## Ir3Si (I4/mcm)
r2SCAN results
unit cell volume (16 atoms): 220.0 Å³

## Al2InScO6 (Cm, No. 8)
PBEsol results
unit cell volume: 228.6 Å³
number of atoms in the cell: 20
volume per atom: 11.43 Å³

## BiSc4Se3 (I4/mmm, No. 139)
r2SCAN results
unit cell volume: 355.2 Å³
number of formula units Z: 2
volume per atom: 22.20 Å³

## MoAsP (C2/m)
PET-OMAD-S (machine-learned potential) results
unit cell volume: 186.3 Å³
number of formula units Z: 4
volume per atom: 15.53 Å³